Task: estimate the DFT (PBEsol) result for CuSnSb (P3m1, #156).
Answer: cell volume 66.43 Å³ and number of formula units Z 1

Task: estimate the DFT (PBE) result for thallium indium disulfide (R-3m, #166).
Answer: volume of the unit cell (hexagonal axes, 12 atoms) 303.1 Å³

Q: What does r2SCAN meta-GGA give for HfPd<sub>4</sub>Zn<sub>2</sub>Ga (P4/mmm, #123)?
A: The unit-cell volume (8 atoms) is 121.0 Å³.

Task: estimate the r2SCAN meta-GGA result for bismuth telluride (R-3c, #167).
Answer: volume of the unit cell (hexagonal axes, 30 atoms) 1153 Å³

Q: What does DFT (PBEsol) give for PtNiZn<sub>2</sub> (Pmmm, #47)?
A: The unit cell volume (4 atoms) is 51.07 Å³.

Q: What does r2SCAN+rVV10 give for Ba<sub>3</sub>ThS<sub>7</sub> (Imm2, #44)?
A: The unit cell volume is 619.7 Å³ and the number of formula units Z is 2.

Q: What does MACE-MPA-0 (machine-learned potential) give for Mo<sub>2</sub>Nb<sub>2</sub>CN (P3m1, #156)?
A: The conventional cell volume is 78.89 Å³, the number of atoms in the cell is 6 and the volume per atom is 13.15 Å³.

Task: estimate the PET-MAD-S 1.6 (machine-learned potential) result for Cs<sub>2</sub>SnAs<sub>2</sub> (Ibam, #72).
Answer: unit cell volume (20 atoms) 814.2 Å³